| Compound | Space group | Theory | Result |
|---|---|---|---|
| Ta2Ti2WRu3 | P4mm | DFT-HSE06 | unit cell volume 122.7 Å³; number of atoms in the cell 8; volume per atom 15.33 Å³ |
| CS$_{14}$ | R$\bar{3}$m | PBEsol+D3(BJ) | unit cell volume (hexagonal axes) 1002 Å³; number of formula units Z 3 |
| sodium silver bromide Na$_2$Ag$_3$Br$_8$ | C2/m | r²SCAN+rVV10 | unit cell volume (26 atoms) 744.9 Å³ |
| scandium zirconium tantalum carbide Sc$_2$ZrTa$_2$C$_4$ | R$\bar{3}$m | DFT-r2SCAN | unit cell volume (hexagonal axes) 360.2 Å³; number of atoms in the cell 27 |
| K4(S4)(SH)2 | P1 | r²SCAN+rVV10 | unit cell volume (12 atoms) 317.2 Å³ |
| CrBr$_2$Cl | P1 | rVV10 | unit cell volume (Z = 2) 203.4 Å³ |
| Sr-Cu-In compound Sr$_{19}$CuIn$_{12}$ | Pm | DFT-r2SCAN | unit cell volume (32 atoms) 1234 Å³; volume per atom 38.55 Å³ |
| NaBaB$_{11}$C | P4mm | r²SCAN+rVV10 | unit cell volume 144.2 Å³; number of formula units Z 1 |
| Tl$_3$ClBr$_2$ | P$\bar{6}$m2 | DFT-PBEsol | unit cell volume (6 atoms) 201.7 Å³ |
| Ba3Th3Ni2Zn4Si6 | C2/m | DFT-r2SCAN | unit cell volume 833.8 Å³; number of atoms in the cell 36 |
| Mg2RhSn2 | C2/m | DFT-r2SCAN | unit cell volume (Z = 4) 428.8 Å³; volume per atom 21.44 Å³ |
| Lu3CuS3Te2 | P-62m | DFT (LDA) | unit cell volume 305.0 Å³; number of atoms in the cell 9; volume per atom 33.89 Å³ |